{"formula": "YTiAs2", "sg": "R-3m, #166", "xc": "r²SCAN", "resistivity × MFP, worst axis [×10⁻¹⁶ Ω m²]": 33.6}
{"formula": "hexagonal Pd2Ge", "sg": "P-62m, #189", "case": "+3.6% shear strain between [0001] and [11-20]", "xc": "HSE06", "computed energy band gap [eV]": 0.0}
{"formula": "C9H10HoNO9", "sg": "P-1, #2", "xc": "r²SCAN+rVV10", "average Bader volume of N [Å3]": 13.2, "average Bader volume of H [Å3]": 4.1, "average Bader volume of Ho [Å3]": 12.5, "average Bader volume of C [Å3]": 7.7, "average Bader volume of O [Å3]": 15.9}
{"formula": "Nb4PdAg", "sg": "Cmmm, #65", "xc": "r²SCAN+SOC", "N(E) within ~0.2 eV of EF [states/eV per atom]": 0.554}
{"formula": "BaCaPF", "sg": "P4/nmm", "xc": "r²SCAN", "min. optical phonon freq. at Γ (imag. as negative) [cm^-1]": 42.48}
{"formula": "Ti3Co2RuSi3", "sg": "Amm2, #38", "xc": "PBEsol", "reflectance R at λ = 589 nm [%]": 59.27, "optical constant n at 589 nm": 3.606, "optical constant n at 193 nm": 1.843, "193 nm extinction coefficient": 1.999}
{"formula": "Pm-3m HfRu(111)/P6_3/mmc ruthenium(0001)", "xc": "r²SCAN+rVV10", "ideal work of separation (W_sep) [J m⁻²]": 4.52, "shortest distance across the interface [Å]": 2.49, "contact potential difference [eV]": -0.91}
{"formula": "Np2OCl8", "sg": "Immm, #71", "xc": "r²SCAN+rVV10", "ΔE_hull [meV atom⁻¹]": 74, "cohesive energy per atom [eV atom⁻¹]": 4.10, "D_calc [g/cc]": 3.70, "DFT+SOC formation energy [eV atom⁻¹]": -2.011}
{"formula": "Pm3OSF5", "sg": "Pm, #6", "xc": "r²SCAN", "m*_DOS (electrons) [m_e]": 0.77, "conduction-band effective DOS at 300 K [cm⁻³]": 1.7e+19, "energy separation to the next conduction band [eV]": 0.80, "hole mass [m_e]": 4.0, "density of states effective mass of holes [m_e]": 7.4, "hole effective density of states (Nv) at 300 K [cm⁻³]": 5e+20}
{"formula": "Y2GaSnGe", "sg": "P2_1/m, #11", "case": "neutral gallium vacancy, 30-atom cell", "xc": "PBEsol", "N(E) within ~0.4 eV of EF [states/eV per atom]": 0.548}
{"formula": "cubic dicalcium stannide", "case": "-1% uniaxial strain along [001]", "xc": "PBEsol on HSE06 bands+SOC", "isotropically averaged electron mobility μe at 300 K [cm²/(V s)]": 140.5, "longitudinal electron mobility (parallel to stress, 300 K) [cm²/(V s)]": 148.3, "mean electron mobility transverse to the applied stress at 300 K [cm²/(V s)]": 136.6, "μp at 300 K (isotropic average) [cm²/(V s)]": 12.30, "hole mobility parallel to the applied stress at 300 K [cm²/(V s)]": 15.34, "μp (⊥ stress, avg., 300 K) [cm²/(V s)]": 10.78}
{"formula": "L12 CrPt3", "sg": "Pm-3m, #221", "case": "+2.25% biaxial strain in the (110) plane", "xc": "PET-OMat-S (machine-learned potential)", "strain-induced change in total energy [meV atom⁻¹]": 16.66, "average in-plane stress (tensile positive) [GPa]": 7.747}
{"formula": "cubic yttrium oxide fluoride", "sg": "F-43m, #216", "case": "electrons in the conduction band", "xc": "HSE06+SOC", "Seebeck coefficient S at T = 300 K and doping concentration 1e+18 cm⁻³ [uV/K]": -674, "Seebeck coefficient S at T = 300 K and doping concentration 1e+19 cm⁻³ [uV/K]": -476, "Seebeck coefficient S at T = 300 K and doping concentration 1e+20 cm⁻³ [uV/K]": -281, "Seebeck coefficient S at T = 300 K and doping concentration 1e+21 cm⁻³ [uV/K]": -112}
{"formula": "CsBaSrO6I", "sg": "R3, #146", "xc": "PBEsol", "min. optical phonon freq. at Γ (imag. as negative) [cm^-1]": 41.11, "direction-averaged optical dielectric constant": 3.383, "zero-frequency electronic refractive index (directional average)": 1.839, "refractive index difference ne − no": -0.070}
{"formula": "ZrPdPtSiGe", "sg": "C222, #21", "case": "1 + 1 superlattice", "xc": "LDA", "mean atomic volume [Å3/atom]": 16}
{"formula": "YAsSe", "sg": "Pnma", "case": "holes", "xc": "r²SCAN+SOC", "remark": "The undoped crystal's own electrons and holes change the coefficient by 10 μV/K or more up to 10¹⁹ per cm³ at 300 K, up to 10²⁰ at 600 K and up to 10²⁰ at 900 K, and the second set's often at heavier doping and lower temperature too. Those values, of which some even have their sign reversed, hang on the gap, and on giving electrons and holes the same relaxation time. r2SCAN usually makes a gap too narrow", "Seebeck coefficient S at T = 300 K and doping concentration 1e+18 cm⁻³ [uV/K]": -22, "Seebeck coefficient S at T = 300 K and doping concentration 1e+19 cm⁻³ [uV/K]": 144, "Seebeck coefficient S at T = 300 K and doping concentration 1e+20 cm⁻³ [uV/K]": 41, "Seebeck coefficient S at T = 300 K and doping concentration 1e+21 cm⁻³ [uV/K]": 46}